Tm2BaO4 [Pnma, no. 62], hydrogen interstitial (H_i); derived from HSE06, and from the study of a defect (r²SCAN, against HSE06's band edges) (remark: 4f levels left out); formation energy of H⁺ at hydrogen's donor level: 2.04 eV